We ran r²SCAN on the (101) surface of Be15Sn16BP32 (P-4) and found that its surface energy is 0.94 J/m2.
When the (0 0 1) surface of Mg2GaAl2 (P2/m) (13.8 Å slab) is calculated with GGA-PBEsol, the surface energy is 1.07 J/m2.